Computed values

r2SCAN meta-GGA gives anatase-type zirconium dioxide in I41/amd, no. 141 a volume of the conventional unit cell (12 atoms) of 172.3 Å³.
r2SCAN+rVV10 predicts that nowackiite (Cu6Zn3As4S12) has a volume of the unit cell (hexagonal axes) of 1406 Å³, a number of atoms in the cell of 75 and a volume per atom of 18.75 Å³.